{"compound": "LiTaO₃ (10−10) with a Rh (111) overlayer", "method": "r²SCAN+rVV10", "remark": "this method failed a lab check: a work of adhesion's change between two substrates", "reversible work per unit area to separate the interface into two free surfaces [J/m2]": 1.46, "effective work of adhesion min(W_sep, 2γ_metal) [J/m2]": 1.46, "contact angle [°]": 117}